- monoclinic YFeSi$_2$ (space group P2$_1$/m, no. 11): r²SCAN energy above hull 0.0 meV/atom, cohesive energy 5.16 eV/atom, states at Fermi level 0.37 per eV per atom, unenhanced Sommerfeld coefficient 3.48 mJ/(mol K²), density 5.15 g/cm³
- Sc6GaAs2 (space group P-62m): r²SCAN energy above hull 21 meV/atom, cohesive energy 4.55 eV/atom, states at Fermi level 0.52 per eV per atom, unenhanced Sommerfeld coefficient 11.07 mJ/(mol K²), density 4.37 g/cm³
- VZnCd2Al3 (space group C2/m): PBEsol+DMFT electronic heat capacity coefficient γ 6.279 mJ/(mol K²)
- orthorhombic Y$_2$MnCo (space group Amm2, no. 38): r²SCAN energy above hull 113 meV/atom, cohesive energy 4.05 eV/atom, states at Fermi level 0.64 per eV per atom, unenhanced Sommerfeld coefficient 6.00 mJ/(mol K²), density 5.48 g/cm³
- amorphous Hf–Si–Al–O–N (16 at.% Hf, 13.6 at.% Si, 10.4 at.% Al, 30 at.% O and 30 at.% N): r²SCAN+rVV10 (remark: a learned potential made the glass) vibrational entropy at 300 K 1.88 k_B per atom, zero-point energy 87.8 meV/atom
- monoclinic Hg$_2$AsF$_6$ (space group C2/m, no. 12): r²SCAN+rVV10 energy above hull 1 meV/atom, cohesive energy 3.02 eV/atom, states at Fermi level 0.04 per eV per atom, unenhanced Sommerfeld coefficient 0.90 mJ/(mol K²), density 6.90 g/cm³, formation energy with spin-orbit coupling -1.910 eV/atom
- 1T-NbSe$_2$ (space group P$\bar{3}$m1, no. 164), at 4 GPa: PBEsol+DMFT electronic heat capacity coefficient γ 4.371 mJ/(mol K²); vs lab value: NbSe2 (2H, P63/mmc) at ambient pressure: Sommerfeld coefficient = 18.51 mJ/(mol K²)
- orthorhombic MoNi$_2$Pt$_5$ (space group Pbam, no. 55): r²SCAN energy above hull 60 meV/atom, cohesive energy 5.58 eV/atom, states at Fermi level 0.90 per eV per atom, unenhanced Sommerfeld coefficient 17.04 mJ/(mol K²), density 17.37 g/cm³, formation energy with spin-orbit coupling -0.157 eV/atom
- orthorhombic CePt$_4$P$_2$ (space group Pnma, no. 62): r²SCAN energy above hull 15 meV/atom, cohesive energy 5.76 eV/atom, states at Fermi level 0.48 per eV per atom, unenhanced Sommerfeld coefficient 7.84 mJ/(mol K²), density 13.63 g/cm³, formation energy with spin-orbit coupling -0.943 eV/atom
- ScVP (space group Pnma): r²SCAN energy above hull 8 meV/atom, cohesive energy 5.20 eV/atom, states at Fermi level 0.51 per eV per atom, unenhanced Sommerfeld coefficient 3.60 mJ/(mol K²), density 4.62 g/cm³
- YCoGa4 (space group Cmcm): r²SCAN energy above hull 18 meV/atom, cohesive energy 3.85 eV/atom, states at Fermi level 0.32 per eV per atom, unenhanced Sommerfeld coefficient 4.44 mJ/(mol K²), density 7.06 g/cm³
- orthorhombic Ag$_3$PSe$_4$ (space group Pmn2$_1$, no. 31), temperature: 300: PET-OMAD, anharmonic (SCPH), at 300 K, on a structure that the potential relaxed and DFT didn't volume at 300 K by SCPH in a learned potential 23.68 Å³ per atom, vibrational entropy at 300 K by SCPH in a learned potential 338.4 J/(mol K)
- triclinic ZnAs (space group P$\bar{1}$, no. 2): r²SCAN isochoric heat capacity (50 K) 18.6 J/(mol K), isochoric heat capacity (100 K) 34.0 J/(mol K), isochoric heat capacity (200 K) 44.6 J/(mol K), isochoric heat capacity (298 K) 47.4 J/(mol K), isochoric heat capacity (600 K) 49.2 J/(mol K), isochoric heat capacity (1000 K) 49.6 J/(mol K)
- MnRh (space group Cmmm): r²SCAN energy above hull 39 meV/atom, cohesive energy 4.72 eV/atom, states at Fermi level 0.69 per eV per atom, unenhanced Sommerfeld coefficient 3.26 mJ/(mol K²), density 9.51 g/cm³
- orthorhombic Fe$_3$Rh$_4$Zn (space group Pmmm, no. 47): r²SCAN energy above hull 17 meV/atom, cohesive energy 4.98 eV/atom, states at Fermi level 0.30 per eV per atom, unenhanced Sommerfeld coefficient 5.60 mJ/(mol K²), density 9.99 g/cm³
- orthorhombic CaNi$_2$Al (space group Pmmn, no. 59): r²SCAN energy above hull 52 meV/atom, cohesive energy 4.09 eV/atom, states at Fermi level 0.41 per eV per atom, unenhanced Sommerfeld coefficient 3.84 mJ/(mol K²), density 4.28 g/cm³